First-principles data

crystal, space group, functional, result
rhombohedral SrCa₂Mg₂In₂, "R3̄m, #166", r2SCAN meta-GGA, principal EFG component Vzz at the In site 3.29 ×10²¹ V/m²; EFG asymmetry parameter η at the In site 0.00; abs(CQ) for In 61.4 MHz; highest zero-field quadrupole resonance frequency of the In nuclei 10.2 MHz
KFe(SeO4)2, C2/m, r2SCAN+U, principal EFG component Vzz at the Se site -6.00 ×10²¹ V/m²; EFG asymmetry parameter η at the Se site 0.28
tetragonal FeRuRh₆, "P4/mmm, #123", r2SCAN meta-GGA, principal EFG component Vzz at the Fe site -0.47 ×10²¹ V/m²; EFG asymmetry parameter η at the Fe site 0.00; principal EFG component Vzz at the Ru site 2.83 ×10²¹ V/m²; EFG asymmetry parameter η at the Ru site 0.00; abs(CQ) for Ru 31.4 MHz; highest zero-field quadrupole resonance frequency of the Ru nuclei 9.43 MHz
orthorhombic Y₃RuSi₃, "Pnma, #62", r2SCAN meta-GGA, principal EFG component Vzz at the Ru site -1.72 ×10²¹ V/m²; EFG asymmetry parameter η at the Ru site 0.82; abs(CQ) for Ru 19.1 MHz; highest zero-field quadrupole resonance frequency of the Ru nuclei 5.20 MHz
rhombohedral VMoMnFeAl, "R3m, #160", r2SCAN meta-GGA, principal EFG component Vzz at the Fe site 0.35 ×10²¹ V/m²; EFG asymmetry parameter η at the Fe site 0.00; principal EFG component Vzz at the Al site -0.59 ×10²¹ V/m²; EFG asymmetry parameter η at the Al site 0.00; abs(CQ) for Al 2.09 MHz; highest zero-field quadrupole resonance frequency of the Al nuclei 0.628 MHz
MgPt2, Pnma, r2SCAN meta-GGA, principal EFG component Vzz at the Mg site -0.67 ×10²¹ V/m²; EFG asymmetry parameter η at the Mg site 0.43; abs(CQ) for Mg 3.25 MHz; highest zero-field quadrupole resonance frequency of the Mg nuclei 0.942 MHz
orthorhombic YZr₂Cu₄Si₄, "Immm, #71", r2SCAN meta-GGA, principal EFG component Vzz at the Cu site -1.51 ×10²¹ V/m²; EFG asymmetry parameter η at the Cu site 0.75; abs(CQ) for Cu 8.03 MHz; highest zero-field quadrupole resonance frequency of the Cu nuclei 4.38 MHz
orthorhombic HfPdGa₂, "Pnma, #62", r2SCAN meta-GGA, principal EFG component Vzz at the Hf site -4.96 ×10²¹ V/m²; EFG asymmetry parameter η at the Hf site 0.19; abs(CQ) for Hf 404 MHz; highest zero-field quadrupole resonance frequency of the Hf nuclei 86.3 MHz; principal EFG component Vzz at the Pd site -2.37 ×10²¹ V/m²; EFG asymmetry parameter η at the Pd site 0.71
triclinic Cs₂CuPu₃O₁₂, "P1̄, #2", r2SCAN+U, principal EFG component Vzz at the Cs site -3.15 ×10²¹ V/m²; EFG asymmetry parameter η at the Cs site 0.33; abs(CQ) for Cs 0.261 MHz; highest zero-field quadrupole resonance frequency of the Cs nuclei 0.055 MHz; principal EFG component Vzz at the Cu site -15.8 ×10²¹ V/m²; EFG asymmetry parameter η at the Cu site 0.13
In2SiSe3, P-1, r2SCAN+rVV10, principal EFG component Vzz at the Si site -1.76 ×10²¹ V/m²; EFG asymmetry parameter η at the Si site 0.89
monoclinic Sn₃SbSe₆, "P2₁/m, #11", r2SCAN+rVV10, principal EFG component Vzz at the Sb site 2.70 ×10²¹ V/m²; EFG asymmetry parameter η at the Sb site 0.80; abs(CQ) for Sb 35.5 MHz; highest zero-field quadrupole resonance frequency of the Sb nuclei 9.70 MHz
monoclinic K(HF)₂(AsF₆), "C2/m, #12", r2SCAN meta-GGA, principal EFG component Vzz at the K site -1.66 ×10²¹ V/m²; EFG asymmetry parameter η at the K site 0.62; abs(CQ) for K 2.42 MHz; highest zero-field quadrupole resonance frequency of the K nuclei 1.29 MHz; principal EFG component Vzz at the As site 1.69 ×10²¹ V/m²; EFG asymmetry parameter η at the As site 0.83
trigonal Hf₃Mn₈Al, "P3m1, #156", r2SCAN meta-GGA, principal EFG component Vzz at the Al site -0.94 ×10²¹ V/m²; EFG asymmetry parameter η at the Al site 0.98; abs(CQ) for Al 3.33 MHz; highest zero-field quadrupole resonance frequency of the Al nuclei 0.884 MHz
MnPtZn4, Cmmm, r2SCAN meta-GGA, principal EFG component Vzz at the Mn site 4.86 ×10²¹ V/m²; EFG asymmetry parameter η at the Mn site 0.02; abs(CQ) for Mn 38.7 MHz; highest zero-field quadrupole resonance frequency of the Mn nuclei 11.6 MHz
triclinic C₁₄H₆Ag₂N₂NiO₁₀, "P1̄, #2", r2SCAN+rVV10, principal EFG component Vzz at the N site 4.97 ×10²¹ V/m²; EFG asymmetry parameter η at the N site 0.69; abs(CQ) for N 2.46 MHz; highest zero-field quadrupole resonance frequency of the N nuclei 2.26 MHz
tetragonal AgPb₄O₄Cl, "P4/n, #85", r2SCAN+rVV10, principal EFG component Vzz at the Ag site -1.74 ×10²¹ V/m²; EFG asymmetry parameter η at the Ag site 0.00; principal EFG component Vzz at the Pb site -41.1 ×10²¹ V/m²; EFG asymmetry parameter η at the Pb site 0.57; principal EFG component Vzz at the O site -3.35 ×10²¹ V/m²; EFG asymmetry parameter η at the O site 0.16